| formula | method | remark | result |
|---|---|---|---|
| a-Ti-Zr-O (cation ratio Ti:Zr = 83:17) | r2SCAN+rVV10 | a learned potential made the glass; this method failed its lab check; its conductivities tend to be low | Allen-Feldman thermal conductivity at 100 K 0.536 W/m·K; Allen-Feldman thermal conductivity at 150 K 0.799 W/m·K; Allen-Feldman thermal conductivity at 200 K 0.991 W/m·K; Allen-Feldman thermal conductivity at 250 K 1.13 W/m·K; Allen-Feldman thermal conductivity at 400 K 1.35 W/m·K; Allen-Feldman thermal conductivity at 500 K 1.41 W/m·K |
| amorphous silicon lanthanum tellurium oxide (Si/(Si+La+Te) = 0.36, La/(Si+La+Te) = 0.14) | r2SCAN+rVV10 | a learned potential made the glass; this method failed its lab check; its conductivities tend to be low | Allen-Feldman thermal conductivity at 600 K 0.597 W/m·K |
| amorphous zinc gallium oxide (Ga/(Zn+Ga) = 0.26) | r2SCAN+rVV10 | a learned potential made the glass; this method failed its lab check; its conductivities tend to be low | Allen-Feldman thermal conductivity at 100 K 0.479 W/m·K; Allen-Feldman thermal conductivity at 150 K 0.606 W/m·K; Allen-Feldman thermal conductivity at 200 K 0.688 W/m·K; Allen-Feldman thermal conductivity at 250 K 0.743 W/m·K; Allen-Feldman thermal conductivity at 400 K 0.827 W/m·K; Allen-Feldman thermal conductivity at 500 K 0.851 W/m·K |
| a-Si-Te-Ge (36 at.% Te and 27 at.% Ge, balance Si) | r2SCAN+rVV10 | a learned potential made the glass; this method failed its lab check; its conductivities tend to be low | Allen-Feldman thermal conductivity at 100 K 0.149 W/m·K; Allen-Feldman thermal conductivity at 150 K 0.161 W/m·K; Allen-Feldman thermal conductivity at 200 K 0.167 W/m·K; Allen-Feldman thermal conductivity at 250 K 0.170 W/m·K; Allen-Feldman thermal conductivity at 400 K 0.174 W/m·K; Allen-Feldman thermal conductivity at 500 K 0.175 W/m·K |
| amorphous zirconium titanium lanthanum oxide (Ti/(Zr+Ti+La) = 0.3, La/(Zr+Ti+La) = 0.2) | r2SCAN+rVV10 | a learned potential made the glass; this method failed its lab check; its conductivities tend to be low | Allen-Feldman thermal conductivity at 100 K 0.466 W/m·K; Allen-Feldman thermal conductivity at 150 K 0.657 W/m·K; Allen-Feldman thermal conductivity at 200 K 0.794 W/m·K; Allen-Feldman thermal conductivity at 250 K 0.892 W/m·K; Allen-Feldman thermal conductivity at 400 K 1.05 W/m·K; Allen-Feldman thermal conductivity at 500 K 1.09 W/m·K |
| amorphous aluminum zirconium oxide (Zr/(Al+Zr) = 0.34) | r2SCAN+rVV10 | a learned potential made the glass; this method failed its lab check; its conductivities tend to be low | Allen-Feldman thermal conductivity at 600 K 1.40 W/m·K |
| a-Se-S-Ge (16 at.% S and 9 at.% Ge, balance Se) | r2SCAN+rVV10 | a learned potential made the glass; this method failed its lab check; its conductivities tend to be low | Allen-Feldman thermal conductivity at 600 K 0.130 W/m·K |
| amorphous Zr35Hf25La25Ti15 oxide | r2SCAN+rVV10 | a learned potential made the glass; this method failed its lab check; its conductivities tend to be low | Allen-Feldman thermal conductivity at 100 K 0.408 W/m·K; Allen-Feldman thermal conductivity at 150 K 0.570 W/m·K; Allen-Feldman thermal conductivity at 200 K 0.689 W/m·K; Allen-Feldman thermal conductivity at 250 K 0.773 W/m·K; Allen-Feldman thermal conductivity at 400 K 0.906 W/m·K; Allen-Feldman thermal conductivity at 500 K 0.946 W/m·K |
| amorphous In56Zn44 oxide | r2SCAN+rVV10 | a learned potential made the glass; this method failed its lab check; its conductivities tend to be low | Allen-Feldman thermal conductivity at 100 K 0.458 W/m·K; Allen-Feldman thermal conductivity at 150 K 0.590 W/m·K; Allen-Feldman thermal conductivity at 200 K 0.680 W/m·K; Allen-Feldman thermal conductivity at 250 K 0.741 W/m·K; Allen-Feldman thermal conductivity at 400 K 0.831 W/m·K; Allen-Feldman thermal conductivity at 500 K 0.857 W/m·K |
| amorphous silicon aluminum phosphorus oxide (Al/(Si+Al+P) = 0.32, P/(Si+Al+P) = 0.1) | r2SCAN+rVV10 | a learned potential made the glass; this method failed its lab check; its conductivities tend to be low | Allen-Feldman thermal conductivity at 100 K 0.452 W/m·K; Allen-Feldman thermal conductivity at 150 K 0.639 W/m·K; Allen-Feldman thermal conductivity at 200 K 0.771 W/m·K; Allen-Feldman thermal conductivity at 250 K 0.867 W/m·K; Allen-Feldman thermal conductivity at 400 K 1.04 W/m·K; Allen-Feldman thermal conductivity at 500 K 1.10 W/m·K |
| amorphous indium silicon magnesium oxide (In0.85Si0.08Mg0.07O1.505) | r2SCAN+rVV10 | a learned potential made the glass; this method failed its lab check; its conductivities tend to be low | Allen-Feldman thermal conductivity at 600 K 0.834 W/m·K |
| amorphous Hf40La25Ta23Sr12 oxide | r2SCAN+rVV10 | a learned potential made the glass; this method failed its lab check; its conductivities tend to be low | Allen-Feldman thermal conductivity at 600 K 0.813 W/m·K |
| a-Ge2As3Se5 | r2SCAN+rVV10 | a learned potential made the glass; this method failed its lab check; its conductivities tend to be low | Allen-Feldman thermal conductivity at 100 K 0.136 W/m·K; Allen-Feldman thermal conductivity at 150 K 0.145 W/m·K; Allen-Feldman thermal conductivity at 200 K 0.148 W/m·K; Allen-Feldman thermal conductivity at 250 K 0.150 W/m·K; Allen-Feldman thermal conductivity at 400 K 0.153 W/m·K; Allen-Feldman thermal conductivity at 500 K 0.153 W/m·K |
| amorphous Sn76Ga24 oxide | r2SCAN+rVV10 | a learned potential made the glass; this method failed its lab check; its conductivities tend to be low | Allen-Feldman thermal conductivity at 600 K 0.965 W/m·K |